DFT results

Ni15Zn4Ga (P4/mmm) was studied in r2SCAN meta-GGA, where its ρλ along the worst axis equals 12.7 ×10⁻¹⁶ Ω m² and its transport spin polarization equals 23 %. Within r2SCAN meta-GGA, Ti4RuBi2 (I4/mcm) is found to have a μ_Ti of 0.41 μB, a μ_Ru of -0.07 μB and a μ_Bi of -0.06 μB. Within r²SCAN+U, Fr2LiMnO4 (Cmc2_1) is found to have a magnetic moment per atom of 0.00 Bohr magnetons per atom. Within N12-SX, K2HfH6 (P-62m) ((0001)-plane biaxial strain: +0.5%) is found to have a calculated lowest direct band-gap energy E_dir of 5.349 eV. Within r2SCAN meta-GGA, chalcopyrite zinc germanium arsenide is found to have a pressure dependence of the mean index of refraction d⟨n⟩/dP of -37.27 10⁻³ per GPa, a highest photoelastic stress coefficient of 20.76 per TPa, a maximum acousto-optic figure of merit M2 for longitudinal waves of 112.89 10⁻¹⁵ s³/kg and a Brillouin figure (n⁷p²/ρv)_max of 4504.1 10⁻⁹ m² s/kg. Within r²SCAN+rVV10, K2CdSb(SH)S3 (P-1) is found to have a H–S nearest-neighbor distance of 1.35 angstrom, a Sb–S nearest-neighbor distance of 2.42 angstrom, a Cd–S nearest-neighbor distance of 2.52 angstrom and a K–S nearest-neighbor distance of 3.21 angstrom. Within DFT-LDA, antimony tribromide (SbBr3) (P-31m) is found to have a Hill shear modulus of 6.65 GPa, an isotropic Young's modulus in the Voigt–Reuss–Hill (VRH) scheme of 17.24 GPa, an elastic stiffness constant C11 of 28.82 GPa, an elastic stiffness constant C12 of 12.86 GPa and an elastic stiffness constant C13 of 6.18 GPa. α-tin selenide (Pnma) (+2.25% [100]/[001] shear strain) was studied in rev-vdW-DF2, where its calculated energy gap equals 0.51 eV. As measured, unstrained SnSe (Pnma) has a band gap of 0.9 eV (approximate).